DFT results

When Ca11Mg9Zn4 in Cmmm, no. 65 is calculated with DFT (r2SCAN), the E_hull is 42 meV per atom, the cohesive energy is 1.96 eV per atom, the Fermi-level density of states is 0.81 per eV per atom, the Sommerfeld constant without mass enhancement is 46.1 mJ/(mol K²) and the D_calc is 2.22 g/cc.

We ran DFT (r2SCAN) on Ni6SnSb in P4/mmm, no. 123 and found that its E_hull is 13 meV per atom, its cohesive energy is 4.33 eV per atom, its Fermi-level density of states is 0.45 per eV per atom, its Sommerfeld constant without mass enhancement is 8.40 mJ/(mol K²), its D_calc is 9.81 g/cc and its E_form (SOC) is -0.116 eV per atom.

We ran r²SCAN+rVV10 on AsTe3 in Cmmm and found that its E_hull is 112 meV per atom, its cohesive energy is 2.54 eV per atom, its Fermi-level density of states is 0.53 per eV per atom, its Sommerfeld constant without mass enhancement is 5.00 mJ/(mol K²), its D_calc is 6.66 g/cc and its E_form (SOC) is 0.106 eV per atom.

We ran DFT (r2SCAN) on LaMgCuGa2 in I-4m2 and found that its E_hull is 78 meV per atom, its cohesive energy is 3.50 eV per atom, its Fermi-level density of states is 0.42 per eV per atom, its Sommerfeld constant without mass enhancement is 4.90 mJ/(mol K²) and its D_calc is 5.95 g/cc.

We ran r²SCAN+rVV10 on PaOBrCl in R3m, no. 160 and found that its E_hull is 14 meV per atom, its cohesive energy is 5.84 eV per atom, its Fermi-level density of states is 0.07 per eV per atom, its Sommerfeld constant without mass enhancement is 0.60 mJ/(mol K²), its D_calc is 6.66 g/cc and its E_form (SOC) is -2.722 eV per atom.

We ran DFT (r2SCAN) on La2Al in P-62m, no. 189 and found that its E_hull is 48 meV per atom, its cohesive energy is 4.10 eV per atom, its Fermi-level density of states is 0.74 per eV per atom, its Sommerfeld constant without mass enhancement is 5.22 mJ/(mol K²) and its D_calc is 5.23 g/cc.

We ran DFT (r2SCAN) on Pd5CuSb in P4/mmm, no. 123 and found that its E_hull is 59 meV per atom, its cohesive energy is 4.08 eV per atom, its Fermi-level density of states is 0.52 per eV per atom, its Sommerfeld constant without mass enhancement is 8.54 mJ/(mol K²), its D_calc is 10.46 g/cc and its E_form (SOC) is -0.228 eV per atom.

When HfTaCu2Ge4 in P4mm, no. 99 is calculated with DFT (r2SCAN), the E_hull is 3 meV per atom, the cohesive energy is 5.00 eV per atom, the Fermi-level density of states is 0.17 per eV per atom, the Sommerfeld constant without mass enhancement is 3.20 mJ/(mol K²), the D_calc is 10.37 g/cc and the E_form (SOC) is -0.293 eV per atom.

We ran DFT (r2SCAN) on SrHfZn4 in P6/mmm and found that its E_hull is 0.0 meV per atom, its cohesive energy is 2.64 eV per atom, its Fermi-level density of states is 0.37 per eV per atom, its Sommerfeld constant without mass enhancement is 5.28 mJ/(mol K²), its D_calc is 7.14 g/cc and its E_form (SOC) is -0.296 eV per atom.

When Y2HfCo2 in Immm, no. 71 is calculated with DFT (r2SCAN), the E_hull is 142 meV per atom, the cohesive energy is 4.88 eV per atom, the Fermi-level density of states is 0.80 per eV per atom, the Sommerfeld constant without mass enhancement is 9.40 mJ/(mol K²), the D_calc is 7.71 g/cc and the E_form (SOC) is -0.076 eV per atom.

We ran DFT (r2SCAN) on ordered SrNi2Sn0.5Si0.5 in P-3m1, no. 164 and found that its E_hull is 146 meV per atom, its cohesive energy is 4.12 eV per atom, its Fermi-level density of states is 0.58 per eV per atom, its Sommerfeld constant without mass enhancement is 5.44 mJ/(mol K²), its D_calc is 5.78 g/cc and its E_form (SOC) is -0.356 eV per atom.

We ran DFT (r2SCAN) on Nb2CoSi2 in Immm, no. 71 and found that its E_hull is 0.0 meV per atom, its cohesive energy is 6.07 eV per atom, its Fermi-level density of states is 0.56 per eV per atom, its Sommerfeld constant without mass enhancement is 6.65 mJ/(mol K²) and its D_calc is 7.12 g/cc.

When Nb2C in Pbcn is calculated with DFT (r2SCAN), the E_hull is 17 meV per atom, the cohesive energy is 7.40 eV per atom, the Fermi-level density of states is 0.38 per eV per atom, the Sommerfeld constant without mass enhancement is 2.70 mJ/(mol K²) and the D_calc is 7.80 g/cc. Measurements on Nb2C (hexagonal, P63/mmc) find a cohesive energy of 8.1 eV per atom (atomization energy from thermochemical data at 298 K). Measurements on Nb2C (phase not stated) find a density of 7.8 g/cm³. Measurements on NbC0.5 (alloy, orthorhombic) find a Sommerfeld coefficient of 0.839 mJ/(mol K²).

We ran DFT (r2SCAN) on La3Cu4Ge4 in Immm, no. 71 and found that its E_hull is 49 meV per atom, its cohesive energy is 4.53 eV per atom, its Fermi-level density of states is 0.27 per eV per atom, its Sommerfeld constant without mass enhancement is 7.0 mJ/(mol K²) and its D_calc is 7.32 g/cc.

When Ti4In2BN in P-3m1, no. 164 is calculated with DFT (r2SCAN), the E_hull is 67 meV per atom, the cohesive energy is 5.15 eV per atom, the Fermi-level density of states is 0.53 per eV per atom, the Sommerfeld constant without mass enhancement is 9.92 mJ/(mol K²) and the D_calc is 6.07 g/cc.

When Co2RuGa3 in P4/mmm, no. 123 is calculated with DFT (r2SCAN), the E_hull is 51 meV per atom, the cohesive energy is 4.28 eV per atom, the Fermi-level density of states is 0.30 per eV per atom, the Sommerfeld constant without mass enhancement is 4.20 mJ/(mol K²) and the D_calc is 9.59 g/cc.